First-principles data

MoPt2-type VPt₂ (Immm, No. 71), ε_biax = -1.5% in the (010) plane by r2SCAN meta-GGA -> maximum first-shell bond length around vanadium 2.787 Å, ε_⊥ (normal to the (010) plane) 1.758 %